- cubic antifluorite K₂IrCl₆: GGA-PBE density 3.26 g/cm³, energy above competing phases -81 meV/atom, cohesive energy 3.18 eV/atom, states at Fermi level 0.74 per eV per atom
- cubic perovskite SrTiO₃: r²SCAN density 5.11 g/cm³, energy above competing phases -46 meV/atom, cohesive energy 6.45 eV/atom [expt.: density = 5.13 g/cm³ (isometric, single crystal)]
- KIr₂Ge₂ (I4/mmm): GGA-PBEsol density 9.89 g/cm³, states at Fermi level 0.42 per eV per atom
- RbNaBr2 (R-3m): r²SCAN density 3.34 g/cm³, energy above competing phases 29 meV/atom, cohesive energy 2.99 eV/atom
- LiMnFeO₄ (Imma): r2SCAN+U density 4.26 g/cm³
- LiZn₃ (Imm2): r²SCAN density 6.03 g/cm³, states at Fermi level 0.24 per eV per atom
- CaCN2 (R-3m): r2SCAN+rVV10 density 2.32 g/cm³, energy above competing phases -451 meV/atom, cohesive energy 5.94 eV/atom [expt.: density = 2.29 g/cm³ (trigonal, 293 K)]
- YOBr (P4/nmm): r2SCAN+D3 density 5.07 g/cm³, energy above competing phases -102 meV/atom
- ordered TlBr₀.₅Cl₀.₅ (Fd-3m): r2SCAN+rVV10 density 6.40 g/cm³, cohesive energy 2.92 eV/atom
- zinc-blende HgSe: r2SCAN+rVV10 density 8.00 g/cm³, energy above competing phases 24 meV/atom, cohesive energy 1.95 eV/atom, states at Fermi level 0.01 per eV per atom [expt.: density = 8.266 g/cm³ (tiemannite), cohesive energy = 1.82 eV per atom (298 K)]
- LaAuAl (I4₁md): GGA-PBE density 7.96 g/cm³, energy above competing phases 37 meV/atom, cohesive energy 4.28 eV/atom, states at Fermi level 1.12 per eV per atom
- ScZr₂CS₂ (P6₃mc): GGA-PBEsol density 5.35 g/cm³, states at Fermi level 0.35 per eV per atom
- Mg₂Ir₅GeB₂ (P4/mbm): r²SCAN density 14.19 g/cm³, energy above competing phases -77 meV/atom, cohesive energy 6.08 eV/atom, states at Fermi level 0.12 per eV per atom
- Ru₂RhAl₃ (P-3m1): GGA-PBEsol density 8.136 g/cm³, mean distance to the nearest neighbour 2.571 Å, lattice constant a 4.204 Å, lattice constant c 5.147 Å, mean distance from Ru to its 8 nearest neighbours 2.573 Å, mean distance from Rh to its 8 nearest neighbours 2.576 Å
- ScNiGe (Pnma): GGA-PBE density 6.21 g/cm³, energy above competing phases -61 meV/atom, cohesive energy 5.02 eV/atom, states at Fermi level 0.48 per eV per atom
- Ca₂Zn₂HfN₄ (R-3m): r²SCAN density 6.54 g/cm³, energy above competing phases 16 meV/atom, cohesive energy 4.72 eV/atom
- Fe₂MnAl (Fm-3m): r²SCAN density 6.47 g/cm³, cohesive energy 4.05 eV/atom, states at Fermi level 0.81 per eV per atom
- NaNbO₃ (Pnma): r²SCAN density 4.58 g/cm³, energy above competing phases 8 meV/atom, cohesive energy 5.94 eV/atom [expt.: NaNbO3 (orthorhombic, Pbcm): density = 4.55 g/cm³]
- LiIrSn₂ (Fm-3m): GGA-PBE density 10.07 g/cm³, energy above competing phases 62 meV/atom, cohesive energy 4.09 eV/atom, states at Fermi level 0.38 per eV per atom
- double perovskite Ca₂CrOsO₆: r2SCAN+U density 6.23 g/cm³
- GdNiSn (Pnma): r²SCAN density 8.98 g/cm³, cohesive energy 4.63 eV/atom, states at Fermi level 0.58 per eV per atom
- LiPrPtSn (F-43m): GGA-PBE density 9.27 g/cm³, energy above competing phases -9 meV/atom
- SrBe2S3 (Cmcm): r2SCAN+rVV10 density 3.01 g/cm³, cohesive energy 4.70 eV/atom
- hexagonal elpasolite Cs₂NaCrF₆: GGA-PBE density 4.20 g/cm³, energy above competing phases -29 meV/atom, cohesive energy 4.18 eV/atom
- CoNiBeSi₂ (P3m1): r²SCAN density 5.51 g/cm³, energy above competing phases -9 meV/atom, cohesive energy 4.96 eV/atom, states at Fermi level 0.22 per eV per atom
- SbBr₃Cl₆ (C2): r2SCAN+D4 density 2.49 g/cm³, energy above competing phases 43 meV/atom
- Zr₃Cu₄Ge₄ (Immm): GGA-PBE density 7.70 g/cm³, energy above competing phases 22 meV/atom, cohesive energy 4.81 eV/atom, states at Fermi level 0.51 per eV per atom
- Cd₂P₂Se₆ (R-3): r2SCAN+D4 density 5.04 g/cm³, energy above competing phases -84 meV/atom [expt.: density = 5.2 g/cm³ (rhombohedral, calculated from X-ray cell)]
- CaReO₃ (C222₁): r²SCAN density 7.45 g/cm³, cohesive energy 5.86 eV/atom
- ferroelectric CsH₂PO₄: r2SCAN+rVV10 density 3.39 g/cm³, energy above competing phases -17 meV/atom, cohesive energy 4.55 eV/atom [expt.: CsH2PO4 (monoclinic, P21/m): density = 3.2 g/cm³]
- TcOs₂ (P6₃/mmc): r²SCAN density 18.84 g/cm³, energy above competing phases 22 meV/atom, cohesive energy 7.56 eV/atom, states at Fermi level 0.66 per eV per atom
- Ni(OH)₂ (R-3m): r2SCAN+rVV10 density 3.99 g/cm³, energy above competing phases 17 meV/atom, cohesive energy 4.17 eV/atom [expt.: Ni(OH)2 (β, P-3m1): density = 3850 kg/m³]